r2SCAN+rVV10 run on BaNi [R-3m, #166] finished: elastic constant C11 = 53.7 GPa, elastic constant C12 = 21.3 GPa, elastic constant C13 = 6.3 GPa, elastic constant C33 = 32.0 GPa, elastic constant C44 = 0.6 GPa, elastic constant C14 = 0.5 GPa
r²SCAN run on Co2Ga [Pnma, #62] finished: elastic constant C11 = 286 GPa, elastic constant C12 = 143 GPa, elastic constant C13 = 52.0 GPa, elastic constant C22 = 213 GPa, elastic constant C23 = 150 GPa, elastic constant C33 = 284 GPa